Zn₂Cd₂Se₂TeS [P3, trigonal] by Stillinger-Weber (force field) → cell volume 618.2 Å³, number of formula units Z 3